We ran PET-MAD-S 1.6 (machine-learned potential) on Ti₄InGeC₂ (P6̄m2, No. 187) and found that its volume of the conventional unit cell (Z = 1) is 113.3 Å³.
When CuInNF (P3m1, No. 156) is calculated with r2SCAN, the volume of the conventional unit cell is 61.02 Å³, the number of formula units Z is 1 and the volume per atom is 15.26 Å³.
We ran rev-vdW-DF2 on LuGeTe₃ (P3̄1m, No. 162) and found that its volume of the conventional unit cell (10 atoms) is 332.4 Å³.
When Na₄Ce₃MnSe₈ (R3̄m, No. 166) is calculated with r2SCAN+rVV10, the volume of the conventional unit cell (hexagonal axes) is 1237 Å³ and the number of atoms in the cell is 48.
When CsK2Ag3C6 (C2/m) is calculated with PBEsol, the volume of the conventional unit cell is 617.7 Å³ and the number of atoms in the cell is 24.
When Y4Bi2S3 (P-6m2) is calculated with PBEsol, the volume of the conventional unit cell is 245.0 Å³ and the number of formula units Z is 1.
When AuAgIn2Sn6 (C2) is calculated with PBEsol, the volume of the conventional unit cell is 493.5 Å³ and the number of atoms in the cell is 20.
When GeSi₄ (Cm, No. 8) is calculated with GFN1-xTB (tight binding), the volume of the conventional unit cell is 448.7 Å³ and the number of formula units Z is 4.
We ran PBEsol on CaMnO₃ (calcium manganite) (R3̄, No. 148) and found that its volume of the conventional unit cell (hexagonal axes, Z = 6) is 340.1 Å³ and its volume per atom is 11.34 Å³.
We ran PBEsol on TiN (titanium nitride) (Pm3̄m, No. 221) and found that its volume of the conventional unit cell is 68.27 Å³ and its number of atoms in the cell is 6.
We ran r2SCAN on BeCd₃Te₄ (Cm, No. 8) and found that its volume of the conventional unit cell is 507.6 Å³, its number of formula units Z is 2 and its volume per atom is 31.73 Å³.
We ran r2SCAN on Ni₃As₂O₈ (P1̄, No. 2) and found that its volume of the conventional unit cell (Z = 1) is 152.2 Å³.
When YGaI (P3̄m1, No. 164) is calculated with rVV10, the volume of the conventional unit cell (6 atoms) is 175.8 Å³.
We ran PBEsol on NaPbAs (P4₂/mmc, No. 131) and found that its volume of the conventional unit cell is 180.6 Å³ and its number of formula units Z is 2.
When RbRhTe2 (P-3m1) is calculated with PET-MAD-S 1.6 (machine-learned potential), the volume of the conventional unit cell is 117.8 Å³ and the number of atoms in the cell is 4.
When LiGaMo₂O₈ (P1̄, No. 2) is calculated with r2SCAN+rVV10, the volume of the conventional unit cell (Z = 2) is 304.1 Å³.